1. cubic Hf2MoPt (Fm-3m): r2SCAN meta-GGA formation energy -0.7 eV/atom
2. ThSnCl6 (P-31c): r2SCAN+rVV10 volume 30 Å³/atom